[MACE-MPA-0 (machine-learned potential)] Au3Ag [Cmmm]: volume of the conventional unit cell (8 atoms) = 144.1 Å³, volume per atom = 18.01 Å³